Simulation summary

DFT (r2SCAN) predicts that Tm₄Rh₇Ge₆ (Im-3m, #229) has a bulk modulus B_0 of 154 GPa.

hybrid DFT (HSE06) gives NaB₃H₈ (Pmn2₁, #31) a calculated min. direct gap of 7.05 eV.